Calculated properties

DFT (r2SCAN) gives Ba3MgSb2O9 (P63/mmc) a unit cell volume of 429.9 Å³ and a number of formula units Z of 2.
hybrid DFT (HSE06) gives BaB2PbO6 (R-3, No. 148) a unit cell volume (hexagonal axes) of 409.0 Å³ and a number of formula units Z of 3.
DFT-LDA predicts that Sc2HfNbAg4 (Pmm2) has a unit cell volume of 140.5 Å³ and a number of formula units Z of 1.
r2SCAN+rVV10 gives Cd2SnGeN4 (I-42m, No. 121) a unit cell volume of 225.8 Å³ and a number of formula units Z of 2.
DFT (r2SCAN) gives Sc2Pt2Ga3Ge (Cm) a unit cell volume of 269.3 Å³, a number of atoms in the cell of 16 and a volume per atom of 16.83 Å³.
PET-OMat-S (machine-learned potential) gives Y-CsSnI3 a unit cell volume (Z = 4) of 946.0 Å³.
PET-OMAD-S (machine-learned potential) gives WTi3 (R-3m) a unit cell volume (hexagonal axes, 12 atoms) of 190.5 Å³.
DFT (PBEsol) predicts that Sn2InSbSe5 (Cm, No. 8) has a unit cell volume of 484.1 Å³, a number of formula units Z of 2 and a volume per atom of 26.90 Å³.
DFT (r2SCAN) predicts that L21 Rh2MnPb has a unit cell volume (16 atoms) of 257.0 Å³.
DFT (r2SCAN) predicts that Hf3BOTe (Pmma, No. 51) has a unit cell volume of 384.7 Å³ and a number of formula units Z of 4.
DFT (PBEsol) predicts that CaLaNiN2 (I4mm, No. 107) has a unit cell volume of 158.8 Å³ and a number of atoms in the cell of 10.
DFT (r2SCAN) predicts that Nb14CoB30 (P6/mmm, No. 191) has a unit cell volume of 412.2 Å³ and a number of formula units Z of 1.
DFT-LDA predicts that ScGaN2 (R-3m, No. 166) has a unit cell volume (hexagonal axes) of 120.5 Å³ and a number of formula units Z of 3.
r2SCAN+rVV10 gives AgNbO3 (R3c, No. 161) a unit cell volume (hexagonal axes) of 363.6 Å³ and a number of atoms in the cell of 30.
DFT (r2SCAN) predicts that TiFeCoGa (F-43m, No. 216) has a unit cell volume (16 atoms) of 190.9 Å³.
PET-MAD-S 1.6 (machine-learned potential) predicts that ZrTi3N4 (Cmmm) has a unit cell volume (16 atoms) of 163.6 Å³.